DFT results

## VCrSe₅ (P2₁/m)
r²SCAN+rVV10 results
E_above_hull: 30 meV per atom
E_coh: 3.81 eV atom⁻¹
total density of states (TDOS) at EF: 0.28 per eV per atom
bare Sommerfeld coefficient: 4.62 mJ/(mol K²)
volumetric mass density: 5.69 g/cm^3

## In₂Ni₂Sr (C2/m)
PBEsol+DMFT results
Sommerfeld coefficient γ: 9.630 mJ/(mol K²)

## Co4Al2InGe (Pmmm)
PBEsol+DMFT results
Sommerfeld coefficient γ: 35.440 mJ/(mol K²)

## Al₂Cu₄VSc (I4₁/amd)
r2SCAN results
E_above_hull: 73 meV per atom
E_coh: 4.20 eV atom⁻¹
total density of states (TDOS) at EF: 0.42 per eV per atom
bare Sommerfeld coefficient: 7.92 mJ/(mol K²)
volumetric mass density: 6.09 g/cm^3

## In₂Cu₂Au₂NiCo (P4̄m2), (1+1) SL
PBEsol+DMFT results
remark: not the ground state
Sommerfeld coefficient γ: 19.944 mJ/(mol K²)

## a-B₂₉.₈O₅₈.₅Ba₇.₃Al₄.₄
r²SCAN+rVV10 results
remark: a learned potential made the glass
vibrational entropy S_vib at 300 K: 1.90 k_B per atom
E_ZPE: 113 meV per atom

## BaMn₃P₃O₁₂ (Imma)
r²SCAN+U results
isochoric molar heat capacity at 50 K: 51 J/(mol K)
isochoric molar heat capacity at 100 K: 141 J/(mol K)
isochoric molar heat capacity at 200 K: 256 J/(mol K)
isochoric molar heat capacity at 298 K: 325 J/(mol K)
isochoric molar heat capacity at 600 K: 418 J/(mol K)
isochoric molar heat capacity at 1000 K: 450 J/(mol K)

## BaCoRuGe2 (I-4m2)
r2SCAN results
E_above_hull: 53 meV per atom
E_coh: 4.57 eV atom⁻¹
total density of states (TDOS) at EF: 0.45 per eV per atom
bare Sommerfeld coefficient: 5.35 mJ/(mol K²)
volumetric mass density: 7.19 g/cm^3

## amorphous B62La24Si7Ti7 oxide
r²SCAN+rVV10 results
remark: a learned potential made the glass
vibrational entropy S_vib at 300 K: 1.95 k_B per atom
E_ZPE: 105 meV per atom

## Hf₄NSe₅ (C2/m)
r2SCAN results
E_above_hull: 106 meV per atom
E_coh: 5.76 eV atom⁻¹
total density of states (TDOS) at EF: 0.27 per eV per atom
bare Sommerfeld coefficient: 6.3 mJ/(mol K²)
volumetric mass density: 9.06 g/cm^3
formation enthalpy with spin-orbit coupling: -1.473 eV atom⁻¹

## Si2Se (Cmcm)
r²SCAN+rVV10 results
vibrational entropy S_vib at T = 50 K: 8.4 J/(mol K)
vibrational entropy S_vib at T = 100 K: 24.9 J/(mol K)
vibrational entropy S_vib at T = 200 K: 54.3 J/(mol K)
vibrational entropy S_vib at T = 298 K: 77.7 J/(mol K)
vibrational entropy S_vib at T = 600 K: 125.1 J/(mol K)
vibrational entropy S_vib at T = 1000 K: 162.3 J/(mol K)

## Rh₂CoLa₈ (C2/m)
r2SCAN results
E_above_hull: 50 meV per atom
E_coh: 4.59 eV atom⁻¹
total density of states (TDOS) at EF: 0.92 per eV per atom
bare Sommerfeld coefficient: 23.8 mJ/(mol K²)
volumetric mass density: 6.59 g/cm^3

## Li2PdSb (F-43m)
PBEsol results
softest optical mode frequency at q = 0 (negative if unstable): 131.5 cm-1
average linear thermal expansion coefficient at 300 K: 18.37 10⁻⁶/K
mode-averaged Grüneisen parameter at T = 300 K: 1.740
heat capacity Cp at 300 K: 92.96 J/(mol K)
entropy at 298.15 K: 122.56 J/(mol K)

## Al₅P₄As (Imm2)
PBEsol results
softest optical mode frequency at q = 0 (negative if unstable): 86.82 cm-1
average linear thermal expansion coefficient at 300 K: 2.656 10⁻⁶/K
mode-averaged Grüneisen parameter at T = 300 K: 0.402
heat capacity Cp at 300 K: 209.5 J/(mol K)
entropy at 298.15 K: 228.7 J/(mol K)

## AuRh₅Sc₆ (Cmmm)
r2SCAN results
E_above_hull: 35 meV per atom
E_coh: 5.57 eV atom⁻¹
total density of states (TDOS) at EF: 0.51 per eV per atom
bare Sommerfeld coefficient: 14.4 mJ/(mol K²)
volumetric mass density: 7.98 g/cm^3
formation enthalpy with spin-orbit coupling: -1.008 eV atom⁻¹

## vuagnatite (CaAlSiO₅H)
r2SCAN results
isochoric molar heat capacity at 50 K: 7.2 J/(mol K)
isochoric molar heat capacity at 100 K: 37.8 J/(mol K)
isochoric molar heat capacity at 200 K: 96.3 J/(mol K)
isochoric molar heat capacity at 298 K: 135.0 J/(mol K)
isochoric molar heat capacity at 600 K: 186.3 J/(mol K)
isochoric molar heat capacity at 1000 K: 206.1 J/(mol K)

## SrBi2O6 (P-31m)
r²SCAN, quasi-harmonic to first order, at constant pressure, with the electrons' part, if any results
constant-pressure heat capacity Cp at 300 K computed with the r2SCAN functional: 180.9 J/(mol K)

## SnAu₆Mg₅ (Cmmm)
r2SCAN results
E_above_hull: 36 meV per atom
E_coh: 3.20 eV atom⁻¹
total density of states (TDOS) at EF: 0.27 per eV per atom
bare Sommerfeld coefficient: 7.6 mJ/(mol K²)
volumetric mass density: 10.88 g/cm^3
formation enthalpy with spin-orbit coupling: -0.511 eV atom⁻¹

## CuSb (P6₃/mmc)
r²SCAN+rVV10, quasi-harmonic to first order, at constant pressure, with the electrons' part, if any results
constant-pressure heat capacity Cp at 300 K computed with the r2SCAN functional: 50.4 J/(mol K)

## Ti3Co (Cmcm)
r2SCAN results
E_above_hull: 66 meV per atom
E_coh: 4.83 eV atom⁻¹
total density of states (TDOS) at EF: 0.86 per eV per atom
bare Sommerfeld coefficient: 8.16 mJ/(mol K²)
volumetric mass density: 5.48 g/cm^3

## TaCo3 (I4/mmm)
PBEsol+DMFT results
Sommerfeld coefficient γ: 30.960 mJ/(mol K²)

## Ag₂SbSe₂S (Cmc2₁)
r²SCAN+rVV10 results
E_above_hull: 101 meV per atom
E_coh: 3.03 eV atom⁻¹
total density of states (TDOS) at EF: 0.77 per eV per atom
bare Sommerfeld coefficient: 10.92 mJ/(mol K²)
volumetric mass density: 5.95 g/cm^3
formation enthalpy with spin-orbit coupling: -0.095 eV atom⁻¹

## CaCuO2 (P4/mmm), +5.4% shear strain between [001] and [100]
PBEsol+DMFT results
Sommerfeld coefficient γ: 3.692 mJ/(mol K²)

## NiFe₂Mn (I4/mmm), (001) biaxial strain, ε = +2%
PBEsol+DMFT results
Sommerfeld coefficient γ: 59.72 mJ/(mol K²)

## Co3CuAl4 (Pmmm), on the lattice of Rh3CuAl4
PBEsol+DMFT results
Sommerfeld coefficient γ: 29.200 mJ/(mol K²)

## Pt₄Rh₄W (I4/mmm)
r2SCAN results
E_above_hull: 5 meV per atom
E_coh: 6.04 eV atom⁻¹
total density of states (TDOS) at EF: 0.92 per eV per atom
bare Sommerfeld coefficient: 19.44 mJ/(mol K²)
volumetric mass density: 17.45 g/cm^3
formation enthalpy with spin-orbit coupling: -0.198 eV atom⁻¹

## CoIr₂Mo(1 0 0) slab (I4/mmm), 5.7 Å slab
PBEsol+DMFT results
Sommerfeld coefficient γ: 40.64 mJ/(mol K²)

## In₂PdMg₈ (Immm)
r2SCAN results
E_above_hull: 16 meV per atom
E_coh: 2.27 eV atom⁻¹
total density of states (TDOS) at EF: 0.36 per eV per atom
bare Sommerfeld coefficient: 9.3 mJ/(mol K²)
volumetric mass density: 3.75 g/cm^3

## NaAuSnTe2 (P2/c)
r²SCAN+rVV10 results
E_above_hull: 49 meV per atom
E_coh: 3.11 eV atom⁻¹
total density of states (TDOS) at EF: 0.09 per eV per atom
bare Sommerfeld coefficient: 1.05 mJ/(mol K²)
volumetric mass density: 6.54 g/cm^3
formation enthalpy with spin-orbit coupling: -0.419 eV atom⁻¹

## Ag₄Cu₂Ca₃ (C2/m)
r2SCAN results
E_above_hull: 67 meV per atom
E_coh: 3.01 eV atom⁻¹
total density of states (TDOS) at EF: 0.35 per eV per atom
bare Sommerfeld coefficient: 7.38 mJ/(mol K²)
volumetric mass density: 5.78 g/cm^3

## LaPdPtAl (P-6m2)
r2SCAN results
E_above_hull: 30 meV per atom
E_coh: 5.40 eV atom⁻¹
total density of states (TDOS) at EF: 0.47 per eV per atom
bare Sommerfeld coefficient: 4.44 mJ/(mol K²)
volumetric mass density: 9.35 g/cm^3
formation enthalpy with spin-orbit coupling: -1.055 eV atom⁻¹

## PbS (Pnma)
r²SCAN+rVV10 results
isochoric molar heat capacity at 50 K: 23.6 J/(mol K)
isochoric molar heat capacity at 100 K: 37.2 J/(mol K)
isochoric molar heat capacity at 200 K: 45.8 J/(mol K)
isochoric molar heat capacity at 298 K: 48.0 J/(mol K)
isochoric molar heat capacity at 600 K: 49.4 J/(mol K)
isochoric molar heat capacity at 1000 K: 49.8 J/(mol K)
observed: PbS (galena, Fm-3m): heat capacity 50.2 J/(mol K) (282 K)